First-principles data

In<sub>2</sub>S<sub>2</sub>Se (No. 166), two-dimensional crystal, 1 layer by r2SCAN+D4 → cleaving energy 0.23 J/m2
HfSn<sub>3</sub>S<sub>4</sub>Se<sub>4</sub> (No. 8), two-dimensional crystal, 2 layers by MACE-MPA-0+D3(BJ) (machine-learned potential) → cleaving energy 0.40 J/m2
antimony trisulfide (Sb<sub>2</sub>S<sub>3</sub>) (No. 2), two-dimensional crystal, 2 layers by rVV10 → cleaving energy 0.39 J/m2
nickel chloride (NiCl<sub>2</sub>) (No. 186), two-dimensional crystal, 3 layers by LDA → cleaving energy 0.16 J/m2
HfTaSe2Te2 (Cm), sheet, 3 layers by rVV10 → cleaving energy 0.47 J/m2
As<sub>5</sub>P (No. 39), two-dimensional crystal, 1 layer by PET-MAD-S 1.6+D3(BJ) (machine-learned potential) → cleaving energy 0.48 J/m2